{"compound": "Mg2NbN3", "space_group": "C2/c", "method": "r²SCAN", "rms vibrational amplitude of magnesium along a single axis at T = 298 K [angstrom]": 0.072, "rms vibrational amplitude of niobium along a single axis at T = 298 K [angstrom]": 0.058, "rms vibrational amplitude of nitrogen along a single axis at T = 298 K [angstrom]": 0.068}
{"compound": "Sr2Mg(BO3)2", "space_group": "C2/m", "method": "r²SCAN", "rms vibrational amplitude of strontium along a single axis at T = 298 K [angstrom]": 0.080, "rms vibrational amplitude of magnesium along a single axis at T = 298 K [angstrom]": 0.075, "rms vibrational amplitude of boron along a single axis at T = 298 K [angstrom]": 0.072, "rms vibrational amplitude of oxygen along a single axis at T = 298 K [angstrom]": 0.087}
{"compound": "zinc-blende MnSe", "method": "r²SCAN", "rms vibrational amplitude of manganese along a single axis at T = 298 K [angstrom]": 0.131, "rms vibrational amplitude of selenium along a single axis at T = 298 K [angstrom]": 0.122}
{"compound": "ScSb3Te6", "space_group": "R-3m", "method": "r²SCAN+rVV10", "rms vibrational amplitude of scandium along a single axis at T = 298 K [angstrom]": 0.110, "rms vibrational amplitude of antimony along a single axis at T = 298 K [angstrom]": 0.124, "rms vibrational amplitude of tellurium along a single axis at T = 298 K [angstrom]": 0.110}
{"compound": "GdCuO3", "space_group": "Pnma", "method": "r²SCAN", "rms vibrational amplitude of gadolinium along a single axis at T = 298 K [angstrom]": 0.068, "rms vibrational amplitude of copper along a single axis at T = 298 K [angstrom]": 0.070, "rms vibrational amplitude of oxygen along a single axis at T = 298 K [angstrom]": 0.079}
{"compound": "CuInSeS", "space_group": "I212121", "method": "r²SCAN", "rms vibrational amplitude of copper along a single axis at T = 298 K [angstrom]": 0.134, "rms vibrational amplitude of indium along a single axis at T = 298 K [angstrom]": 0.107, "rms vibrational amplitude of selenium along a single axis at T = 298 K [angstrom]": 0.102, "rms vibrational amplitude of sulfur along a single axis at T = 298 K [angstrom]": 0.102}
{"compound": "Cu3VSeS3", "space_group": "R3m", "method": "r²SCAN", "rms vibrational amplitude of copper along a single axis at T = 298 K [angstrom]": 0.112, "rms vibrational amplitude of vanadium along a single axis at T = 298 K [angstrom]": 0.078, "rms vibrational amplitude of selenium along a single axis at T = 298 K [angstrom]": 0.096, "rms vibrational amplitude of sulfur along a single axis at T = 298 K [angstrom]": 0.096}
{"compound": "TiCoBi", "space_group": "F-43m", "method": "r²SCAN", "rms vibrational amplitude of titanium along a single axis at T = 298 K [angstrom]": 0.074, "rms vibrational amplitude of cobalt along a single axis at T = 298 K [angstrom]": 0.071, "rms vibrational amplitude of bismuth along a single axis at T = 298 K [angstrom]": 0.068}
{"compound": "CaSi2B2O8", "space_group": "P-1", "method": "r²SCAN", "rms vibrational amplitude of calcium along a single axis at T = 298 K [angstrom]": 0.096, "rms vibrational amplitude of silicon along a single axis at T = 298 K [angstrom]": 0.055, "rms vibrational amplitude of boron along a single axis at T = 298 K [angstrom]": 0.061, "rms vibrational amplitude of oxygen along a single axis at T = 298 K [angstrom]": 0.060}
{"compound": "γ-In2Se3", "space_group": "P6_1", "method": "r²SCAN+rVV10", "rms vibrational amplitude of indium along a single axis at T = 298 K [angstrom]": 0.133, "rms vibrational amplitude of selenium along a single axis at T = 298 K [angstrom]": 0.126}
{"compound": "Ti3Pt4Bi2Sb2", "space_group": "I-42m", "method": "r²SCAN", "rms vibrational amplitude of titanium along a single axis at T = 298 K [angstrom]": 0.072, "rms vibrational amplitude of platinum along a single axis at T = 298 K [angstrom]": 0.073, "rms vibrational amplitude of bismuth along a single axis at T = 298 K [angstrom]": 0.078, "rms vibrational amplitude of antimony along a single axis at T = 298 K [angstrom]": 0.073}
{"compound": "Ta2Si", "space_group": "I4/mcm", "method": "r²SCAN", "rms vibrational amplitude of tantalum along a single axis at T = 298 K [angstrom]": 0.054, "rms vibrational amplitude of silicon along a single axis at T = 298 K [angstrom]": 0.057}
{"compound": "MgGa2GeO6", "space_group": "C2/c", "method": "r²SCAN", "rms vibrational amplitude of magnesium along a single axis at T = 298 K [angstrom]": 0.104, "rms vibrational amplitude of gallium along a single axis at T = 298 K [angstrom]": 0.074, "rms vibrational amplitude of germanium along a single axis at T = 298 K [angstrom]": 0.069, "rms vibrational amplitude of oxygen along a single axis at T = 298 K [angstrom]": 0.086}
{"compound": "Ba2PtH6", "space_group": "Cmce", "method": "r²SCAN", "rms vibrational amplitude of barium along a single axis at T = 298 K [angstrom]": 0.105, "rms vibrational amplitude of platinum along a single axis at T = 298 K [angstrom]": 0.115, "rms vibrational amplitude of hydrogen along a single axis at T = 298 K [angstrom]": 0.179}
{"compound": "BaTiSi3O9", "space_group": "P-6c2", "method": "r²SCAN", "rms vibrational amplitude of barium along a single axis at T = 298 K [angstrom]": 0.108, "rms vibrational amplitude of titanium along a single axis at T = 298 K [angstrom]": 0.067, "rms vibrational amplitude of silicon along a single axis at T = 298 K [angstrom]": 0.065, "rms vibrational amplitude of oxygen along a single axis at T = 298 K [angstrom]": 0.093}
{"compound": "MnAlCr4S8", "space_group": "F-43m", "method": "r²SCAN", "rms vibrational amplitude of manganese along a single axis at T = 298 K [angstrom]": 0.089, "rms vibrational amplitude of aluminum along a single axis at T = 298 K [angstrom]": 0.082, "rms vibrational amplitude of chromium along a single axis at T = 298 K [angstrom]": 0.079, "rms vibrational amplitude of sulfur along a single axis at T = 298 K [angstrom]": 0.083}
{"compound": "MgRuSbO6", "space_group": "P42nm", "method": "r²SCAN", "rms vibrational amplitude of magnesium along a single axis at T = 298 K [angstrom]": 0.068, "rms vibrational amplitude of ruthenium along a single axis at T = 298 K [angstrom]": 0.050, "rms vibrational amplitude of antimony along a single axis at T = 298 K [angstrom]": 0.052, "rms vibrational amplitude of oxygen along a single axis at T = 298 K [angstrom]": 0.073}
{"compound": "Rb2Cd(SeO3)2", "space_group": "R-3m", "method": "r²SCAN", "rms vibrational amplitude of rubidium along a single axis at T = 298 K [angstrom]": 0.132, "rms vibrational amplitude of cadmium along a single axis at T = 298 K [angstrom]": 0.100, "rms vibrational amplitude of selenium along a single axis at T = 298 K [angstrom]": 0.098, "rms vibrational amplitude of oxygen along a single axis at T = 298 K [angstrom]": 0.128}
{"compound": "Ca6PdO8", "space_group": "Fm-3m", "method": "r²SCAN", "rms vibrational amplitude of calcium along a single axis at T = 298 K [angstrom]": 0.073, "rms vibrational amplitude of palladium along a single axis at T = 298 K [angstrom]": 0.056, "rms vibrational amplitude of oxygen along a single axis at T = 298 K [angstrom]": 0.075}
{"compound": "tetragonal YSi2", "method": "r²SCAN", "rms vibrational amplitude of yttrium along a single axis at T = 298 K [angstrom]": 0.100, "rms vibrational amplitude of silicon along a single axis at T = 298 K [angstrom]": 0.104}
{"compound": "La3ONSe2", "space_group": "C2/m", "method": "r²SCAN", "rms vibrational amplitude of lanthanum along a single axis at T = 298 K [angstrom]": 0.082, "rms vibrational amplitude of oxygen along a single axis at T = 298 K [angstrom]": 0.093, "rms vibrational amplitude of nitrogen along a single axis at T = 298 K [angstrom]": 0.090, "rms vibrational amplitude of selenium along a single axis at T = 298 K [angstrom]": 0.105}
{"compound": "YScO2Se", "space_group": "P2_1/m", "method": "r²SCAN", "rms vibrational amplitude of yttrium along a single axis at T = 298 K [angstrom]": 0.072, "rms vibrational amplitude of scandium along a single axis at T = 298 K [angstrom]": 0.078, "rms vibrational amplitude of oxygen along a single axis at T = 298 K [angstrom]": 0.079, "rms vibrational amplitude of selenium along a single axis at T = 298 K [angstrom]": 0.094}
{"compound": "NiSn(PO4)2", "space_group": "P21/m", "method": "r²SCAN+U", "rms vibrational amplitude of nickel along a single axis at T = 298 K [angstrom]": 0.077, "rms vibrational amplitude of tin along a single axis at T = 298 K [angstrom]": 0.065, "rms vibrational amplitude of phosphorus along a single axis at T = 298 K [angstrom]": 0.067, "rms vibrational amplitude of oxygen along a single axis at T = 298 K [angstrom]": 0.085}
{"compound": "CuAl2-type AgIn2", "method": "r²SCAN", "rms vibrational amplitude of silver along a single axis at T = 298 K [angstrom]": 0.136, "rms vibrational amplitude of indium along a single axis at T = 298 K [angstrom]": 0.149}
{"compound": "K2Cu3US5", "space_group": "Cmcm", "method": "r²SCAN", "rms vibrational amplitude of potassium along a single axis at T = 298 K [angstrom]": 0.137, "rms vibrational amplitude of copper along a single axis at T = 298 K [angstrom]": 0.122, "rms vibrational amplitude of uranium along a single axis at T = 298 K [angstrom]": 0.085, "rms vibrational amplitude of sulfur along a single axis at T = 298 K [angstrom]": 0.100}
{"compound": "Li6GeBr8", "space_group": "Fm-3m", "method": "r²SCAN", "rms vibrational amplitude of lithium along a single axis at T = 298 K [angstrom]": 0.204, "rms vibrational amplitude of germanium along a single axis at T = 298 K [angstrom]": 0.133, "rms vibrational amplitude of bromine along a single axis at T = 298 K [angstrom]": 0.136}
{"compound": "ZnRh2Te4", "space_group": "Fd-3m", "method": "r²SCAN+rVV10", "rms vibrational amplitude of zinc along a single axis at T = 298 K [angstrom]": 0.104, "rms vibrational amplitude of rhodium along a single axis at T = 298 K [angstrom]": 0.075, "rms vibrational amplitude of tellurium along a single axis at T = 298 K [angstrom]": 0.081}
{"compound": "Ba5Ho8Mn4O21", "space_group": "I4/m", "method": "r²SCAN+U", "rms vibrational amplitude of barium along a single axis at T = 298 K [angstrom]": 0.085, "rms vibrational amplitude of holmium along a single axis at T = 298 K [angstrom]": 0.063, "rms vibrational amplitude of manganese along a single axis at T = 298 K [angstrom]": 0.071, "rms vibrational amplitude of oxygen along a single axis at T = 298 K [angstrom]": 0.086}
{"compound": "Li3Sc(BO3)2", "space_group": "P2_1/c", "method": "r²SCAN", "rms vibrational amplitude of lithium along a single axis at T = 298 K [angstrom]": 0.120, "rms vibrational amplitude of scandium along a single axis at T = 298 K [angstrom]": 0.070, "rms vibrational amplitude of boron along a single axis at T = 298 K [angstrom]": 0.073, "rms vibrational amplitude of oxygen along a single axis at T = 298 K [angstrom]": 0.086}
{"compound": "Y3NS3", "space_group": "Pnma", "method": "r²SCAN", "rms vibrational amplitude of yttrium along a single axis at T = 298 K [angstrom]": 0.081, "rms vibrational amplitude of nitrogen along a single axis at T = 298 K [angstrom]": 0.080, "rms vibrational amplitude of sulfur along a single axis at T = 298 K [angstrom]": 0.088}
{"compound": "W2Co21B6", "space_group": "Fm-3m", "method": "r²SCAN", "rms vibrational amplitude of tungsten along a single axis at T = 298 K [angstrom]": 0.057, "rms vibrational amplitude of cobalt along a single axis at T = 298 K [angstrom]": 0.060, "rms vibrational amplitude of boron along a single axis at T = 298 K [angstrom]": 0.068}
{"compound": "Ba2CrTaO6", "space_group": "Fm-3m", "method": "r²SCAN+U", "rms vibrational amplitude of barium along a single axis at T = 298 K [angstrom]": 0.067, "rms vibrational amplitude of chromium along a single axis at T = 298 K [angstrom]": 0.053, "rms vibrational amplitude of tantalum along a single axis at T = 298 K [angstrom]": 0.049, "rms vibrational amplitude of oxygen along a single axis at T = 298 K [angstrom]": 0.073}